First-principles data

In experiments on Sr2IrO4 (I41/acd), the Sommerfeld coefficient is 7 mJ/(mol K²) (single crystal, fit of C(T) over 10-50 K, specific heat). When Sr2IrO4 (I4/mmm) is calculated with DFT-r2SCAN, the E_hull is 26 meV atom⁻¹, the cohesive energy is 5.33 eV per atom, the DOS at the Fermi level is 0.30 per eV per atom, the unenhanced Sommerfeld coefficient γ is 4.97 mJ/(mol K²), the ρ is 7.40 g/cc and the spin-orbit-corrected formation energy per atom is -2.197 eV per atom.
We ran DFT-r2SCAN on hexagonal Pd2Ge (P-62m) and found that its CV at 50 K is 28.5 J/(mol K), its CV at 100 K is 53.4 J/(mol K), its CV at 200 K is 68.1 J/(mol K), its CV at 298 K is 71.7 J/(mol K), its CV at 600 K is 74.1 J/(mol K) and its CV at 1000 K is 74.4 J/(mol K).
We ran PBEsol+DMFT on V4Au2CN(10-10) surface (P-3m1) (5.0-Å-thick slab) and found that its Sommerfeld coefficient γ is 55.808 mJ/(mol K²).
We ran DFT-r2SCAN on ScNbSi2O8 (I-4m2) and found that its phonon entropy at 50 K is 4 J/(mol K), its phonon entropy at 100 K is 25 J/(mol K), its phonon entropy at 200 K is 95 J/(mol K), its phonon entropy at 298 K is 163 J/(mol K), its phonon entropy at 600 K is 326 J/(mol K) and its phonon entropy at 1000 K is 467 J/(mol K).
We ran r²SCAN+rVV10 on Tl2CdBr4 (Pbam) and found that its CV at 50 K is 116.2 J/(mol K), its CV at 100 K is 154.7 J/(mol K), its CV at 200 K is 169.4 J/(mol K), its CV at 298 K is 172.2 J/(mol K), its CV at 600 K is 174.3 J/(mol K) and its CV at 1000 K is 174.3 J/(mol K).
When Y2NbO5 (C2/m) is calculated with PET-MAD, harmonic, on a structure that the potential relaxed and DFT didn't, the upper edge divided by lower edge of the lowest-frequency gap in the phonon spectrum computed with a machine-learning force field (1 without a gap) is 1.01, the zero-point vibrational energy (ZPVE) from a machine-learning interatomic potential is 62.2 meV atom⁻¹ and the S_vib (298 K, MLIP) is 153.6 J/(mol K).
We ran r²SCAN+rVV10 on BaBiSb (Cmcm) and found that its E_hull is 27 meV atom⁻¹, its cohesive energy is 3.36 eV per atom, its DOS at the Fermi level is 0.26 per eV per atom, its unenhanced Sommerfeld coefficient γ is 1.80 mJ/(mol K²), its ρ is 7.23 g/cc and its spin-orbit-corrected formation energy per atom is -0.849 eV per atom.
We ran DFT-r2SCAN on Cu9In4 with 4/36 substitution of Cu atoms by Pt and 2/16 substitution of In atoms by Zn and found that its relative volume of formation is -8.53 %, its formation energy (E_form) is -0.114 eV/atom and its decomposition energy (compound minus competing phases) is 0.050 eV/atom.
When Sc3Ni7P4 (C2/m) is calculated with DFT-r2SCAN, the E_hull is 0.0 meV atom⁻¹, the cohesive energy is 5.14 eV per atom, the DOS at the Fermi level is 0.54 per eV per atom, the unenhanced Sommerfeld coefficient γ is 17.8 mJ/(mol K²) and the ρ is 6.29 g/cc.
We ran r²SCAN+rVV10 on a-Si0.61Al0.3Ge0.09O1.85 (remark: a learned potential made the glass) and found that its vibrational entropy (300 K) is 1.74 k_B per atom and its zero-point vibrational energy is 98.5 meV atom⁻¹.
When CrB4 (Immm) is calculated with PBEsol+DMFT, the Sommerfeld coefficient γ is 1.285 mJ/(mol K²).
When Ba2MgGa3Ge4 (P-4m2) is calculated with DFT-r2SCAN, the E_hull is 67 meV atom⁻¹, the cohesive energy is 3.42 eV per atom, the DOS at the Fermi level is 0.26 per eV per atom, the unenhanced Sommerfeld coefficient γ is 6.1 mJ/(mol K²) and the ρ is 5.67 g/cc.
When Pd3AgAu4 (I4/mmm) is calculated with DFT-r2SCAN, the E_hull is 4 meV atom⁻¹, the cohesive energy is 3.73 eV per atom, the DOS at the Fermi level is 0.34 per eV per atom, the unenhanced Sommerfeld coefficient γ is 6.32 mJ/(mol K²), the ρ is 15.35 g/cc and the spin-orbit-corrected formation energy per atom is -0.124 eV per atom.
We ran PET-OMAD-S (machine-learned potential) on W2IrRu (P4/mmm) and found that its minimum optical phonon frequency ω_min at the Γ point (imaginary modes negative) is 106.9 cm⁻¹, its linear CTE α_avg (300 K) is 7.371 ppm/K, its mode-averaged Grüneisen parameter at T = 300 K is 2.630, its heat capacity at constant pressure (300 K) is 97.36 J/(mol K) and its absolute entropy at 298.15 K is 144.32 J/(mol K).
We ran PBEsol+DMFT on Ti2AgAl3 (Cmmm) and found that its Sommerfeld coefficient γ is 8.400 mJ/(mol K²).
We ran r²SCAN+rVV10 on SiAsS (P-1) and found that its phonon entropy at 50 K is 9.9 J/(mol K), its phonon entropy at 100 K is 27.3 J/(mol K), its phonon entropy at 200 K is 58.5 J/(mol K), its phonon entropy at 298 K is 82.2 J/(mol K), its phonon entropy at 600 K is 130.2 J/(mol K) and its phonon entropy at 1000 K is 167.4 J/(mol K).
We ran DFT-r2SCAN on Au3Sn4As (Cmmm) and found that its E_hull is 35 meV atom⁻¹, its cohesive energy is 3.35 eV per atom, its DOS at the Fermi level is 0.41 per eV per atom, its unenhanced Sommerfeld coefficient γ is 7.76 mJ/(mol K²), its ρ is 10.23 g/cc and its spin-orbit-corrected formation energy per atom is -0.078 eV per atom.
We ran PBEsol+DMFT on TiNbAlN (P-6m2) and found that its Sommerfeld coefficient γ is 4.732 mJ/(mol K²).
When Sc2Al (P63/mmc) is calculated with DFT-r2SCAN, the E_hull is 0.0 meV atom⁻¹, the cohesive energy is 4.26 eV per atom, the DOS at the Fermi level is 0.91 per eV per atom, the unenhanced Sommerfeld coefficient γ is 6.45 mJ/(mol K²) and the ρ is 3.04 g/cc.
When CaPd2In4 (Pnma) is calculated with DFT-r2SCAN, the E_hull is 28 meV atom⁻¹, the cohesive energy is 3.43 eV per atom, the DOS at the Fermi level is 0.40 per eV per atom, the unenhanced Sommerfeld coefficient γ is 6.65 mJ/(mol K²) and the ρ is 7.78 g/cc.
When K6InTe4Cl (P63mc) is calculated with r²SCAN+rVV10, the phonon entropy at 50 K is 112 J/(mol K), the phonon entropy at 100 K is 259 J/(mol K), the phonon entropy at 200 K is 446 J/(mol K), the phonon entropy at 298 K is 562 J/(mol K), the phonon entropy at 600 K is 769 J/(mol K) and the phonon entropy at 1000 K is 922 J/(mol K).
When RaAgF6 (R-3m) is calculated with DFT-r2SCAN, the E_hull is 0.0 meV atom⁻¹, the cohesive energy is 3.42 eV per atom, the DOS at the Fermi level is 0.54 per eV per atom, the unenhanced Sommerfeld coefficient γ is 10.24 mJ/(mol K²), the ρ is 5.95 g/cc and the spin-orbit-corrected formation energy per atom is -2.222 eV per atom.
We ran PET-OMAD-S (machine-learned potential) on Sc2InGaN4 (R-3m) and found that its minimum optical phonon frequency ω_min at the Γ point (imaginary modes negative) is 92.15 cm⁻¹, its linear CTE α_avg (300 K) is 9.500 ppm/K, its α⊥c(300 K) is 9.912 ppm/K, its linear thermal expansion coefficient parallel to the c axis at 300 K is 8.676 ppm/K, its mode-averaged Grüneisen parameter at T = 300 K is 1.881 and its heat capacity at constant pressure (300 K) is 161.44 J/(mol K).
When Cs3Nb2Cl9 (P63/mmc) is calculated with r²SCAN+rVV10, the phonon entropy at 50 K is 95 J/(mol K), the phonon entropy at 100 K is 225 J/(mol K), the phonon entropy at 200 K is 417 J/(mol K), the phonon entropy at 298 K is 546 J/(mol K), the phonon entropy at 600 K is 783 J/(mol K) and the phonon entropy at 1000 K is 959 J/(mol K).